Q: What does r2SCAN give for orthorhombic Ca3MgO4 (Pmmm)?
A: The ΔE_hull is 85 meV/atom, the cohesive energy of the solid is 5.49 eV/atom and the calculated density is 3.40 g cm⁻³.

Q: What does r2SCAN give for RbTlMgF4 (I4mm)?
A: The ΔE_hull is 13 meV/atom, the cohesive energy of the solid is 4.21 eV/atom, the calculated density is 5.68 g cm⁻³ and the ΔE_f with SOC is -3.027 eV/atom.

Q: What does r2SCAN+rVV10 give for C12H11N5O2S (P-1)?
A: The ΔE_hull is 298 meV/atom, the cohesive energy of the solid is 4.92 eV/atom and the calculated density is 1.53 g cm⁻³.

Q: What does r2SCAN give for monoclinic Ba2F4O3W (Cc)?
A: The ΔE_hull is 0.0 meV/atom, the cohesive energy of the solid is 5.86 eV/atom, the calculated density is 6.15 g cm⁻³ and the ΔE_f with SOC is -3.451 eV/atom.

Task: estimate the r2SCAN result for orthorhombic CuKS3Th (Cmcm).
Answer: ΔE_hull 0.0 meV/atom, cohesive energy of the solid 4.95 eV/atom, calculated density 4.75 g cm⁻³ and ΔE_f with SOC -1.691 eV/atom

Q: What does r2SCAN+rVV10 give for rhombohedral C6H38B2MgN18 (R-3)?
A: The ΔE_hull is 128 meV/atom, the cohesive energy of the solid is 3.92 eV/atom and the calculated density is 1.28 g cm⁻³.

Task: estimate the r2SCAN+rVV10 result for POCl2F (P21/c).
Answer: ΔE_hull 11 meV/atom, cohesive energy of the solid 3.71 eV/atom and calculated density 2.20 g cm⁻³

Task: estimate the r2SCAN+rVV10 result for trigonal At2CLu2 (P-3m1).
Answer: ΔE_hull 0.0 meV/atom, calculated density 9.78 g cm⁻³, ΔE_f with SOC -0.875 eV/atom and N(E_F) including spin-orbit coupling 0.15 per eV per atom

Task: estimate the r2SCAN+rVV10 result for Na2CdPdCl6 (P1).
Answer: ΔE_hull 64 meV/atom, cohesive energy of the solid 3.03 eV/atom and calculated density 3.30 g cm⁻³

Q: What does r2SCAN give for orthorhombic AsO5VZn (Pnma)?
A: The ΔE_hull is 79 meV/atom, the cohesive energy of the solid is 4.76 eV/atom and the calculated density is 4.37 g cm⁻³.

Task: estimate the r2SCAN result for cubic CrH6K2Rb (Fm-3m).
Answer: ΔE_hull 32 meV/atom, cohesive energy of the solid 2.26 eV/atom and calculated density 2.26 g cm⁻³

Q: What does r2SCAN+rVV10 give for monoclinic Cs3O3SV (P2_1/m)?
A: The ΔE_hull is 0.0 meV/atom, the cohesive energy of the solid is 4.59 eV/atom and the calculated density is 4.36 g cm⁻³.

Q: What does r2SCAN+rVV10 give for tetragonal Ba2FHI2 (P-4m2)?
A: The ΔE_hull is 0.0 meV/atom, the cohesive energy of the solid is 4.12 eV/atom, the calculated density is 5.35 g cm⁻³ and the ΔE_f with SOC is -2.346 eV/atom.

Q: What does r2SCAN+rVV10 give for C21H15F2NO (P21)?
A: The ΔE_hull is 235 meV/atom, the cohesive energy of the solid is 5.31 eV/atom and the calculated density is 1.47 g cm⁻³.

Task: estimate the r2SCAN+U result for SrNi2Sn2O7 (I4/mmm).
Answer: ΔE_hull 73 meV/atom, calculated density 6.44 g cm⁻³ and ΔE_f with SOC -1.897 eV/atom

Q: What does r2SCAN+rVV10 give for orthorhombic Au2CsSbSe4 (I222)?
A: The ΔE_hull is 60 meV/atom, the cohesive energy of the solid is 3.16 eV/atom, the calculated density is 6.17 g cm⁻³ and the ΔE_f with SOC is -0.396 eV/atom.

Task: estimate the r2SCAN result for monoclinic FO3SeY (P2_1/c).
Answer: ΔE_hull 3 meV/atom, cohesive energy of the solid 5.26 eV/atom and calculated density 4.82 g cm⁻³

Task: estimate the r2SCAN+rVV10 result for monoclinic Na2Se4SrTh (P2/m).
Answer: ΔE_hull 24 meV/atom, cohesive energy of the solid 4.56 eV/atom, calculated density 5.09 g cm⁻³ and ΔE_f with SOC -1.892 eV/atom

When LiBr(H2O) (phase not stated) is measured, the density is 2.51 g/cm³.
Q: What does r2SCAN+rVV10 give for orthorhombic LiBr·H2O (Pmma)?
A: The ΔE_hull is 0.0 meV/atom, the cohesive energy of the solid is 3.49 eV/atom and the calculated density is 2.79 g cm⁻³.

Q: What does r2SCAN give for monoclinic Cs3NpO6Rb2 (C2/m)?
A: The ΔE_hull is 0.0 meV/atom, the cohesive energy of the solid is 4.24 eV/atom, the calculated density is 5.64 g cm⁻³ and the ΔE_f with SOC is -2.197 eV/atom.

Q: What does r2SCAN give for NiSnOS (P-1)?
A: The ΔE_hull is 248 meV/atom, the cohesive energy of the solid is 4.16 eV/atom, the calculated density is 5.58 g cm⁻³ and the ΔE_f with SOC is -0.727 eV/atom.

Task: estimate the r2SCAN result for SrAu2S4 (I41/a).
Answer: ΔE_hull 0.0 meV/atom, cohesive energy of the solid 3.71 eV/atom, calculated density 6.37 g cm⁻³ and ΔE_f with SOC -0.802 eV/atom

Q: What does r2SCAN+U give for Bi2Cu5B4O14 (P-1)?
A: The ΔE_hull is 13 meV/atom, the calculated density is 5.60 g cm⁻³ and the ΔE_f with SOC is -1.654 eV/atom.

Task: estimate the r2SCAN+rVV10 result for monoclinic C15H11FO (Cc).
Answer: ΔE_hull 218 meV/atom, cohesive energy of the solid 5.30 eV/atom and calculated density 1.44 g cm⁻³

Q: What does r2SCAN+U+rVV10 give for triclinic (NH4)2Co[B6O7(OH)6]2·4H2O (P-1)?
A: The ΔE_hull is 0.0 meV/atom and the calculated density is 2.04 g cm⁻³.

Q: What does r2SCAN+rVV10 give for tetragonal I2NdNpO2 (P4mm) (remark: 4f levels left out)?
A: The ΔE_hull is 27 meV/atom, the calculated density is 7.37 g cm⁻³ and the net magnetisation without the 4f contribution is 0.00 μB per formula unit.

Q: What does r2SCAN+U give for HgNiPuO6 (C2/c)?
A: The ΔE_hull is 91 meV/atom, the calculated density is 8.02 g cm⁻³ and the ΔE_f with SOC is -1.582 eV/atom.

Task: estimate the r2SCAN+rVV10 result for tetragonal H2RbSe2Tl (I4/m).
Answer: ΔE_hull 10 meV/atom, cohesive energy of the solid 2.75 eV/atom, calculated density 5.36 g cm⁻³ and ΔE_f with SOC -0.512 eV/atom

Task: estimate the r2SCAN+rVV10 result for monoclinic Br6GaK3Na2 (C2/m).
Answer: ΔE_hull 57 meV/atom, cohesive energy of the solid 3.06 eV/atom and calculated density 3.18 g cm⁻³

Task: estimate the r2SCAN+U result for tetragonal BaMg30MnO32 (P4/mmm).
Answer: ΔE_hull 90 meV/atom and calculated density 3.79 g cm⁻³

Task: estimate the r2SCAN+rVV10 result for orthorhombic Au2CsRbSe2 (Amm2).
Answer: ΔE_hull 6 meV/atom, cohesive energy of the solid 3.27 eV/atom, calculated density 6.42 g cm⁻³ and ΔE_f with SOC -0.815 eV/atom

Q: What does r2SCAN+rVV10 give for orthorhombic AuScSrTe3 (Cmcm)?
A: The ΔE_hull is 54 meV/atom, the cohesive energy of the solid is 4.16 eV/atom, the calculated density is 6.91 g cm⁻³ and the ΔE_f with SOC is -1.235 eV/atom.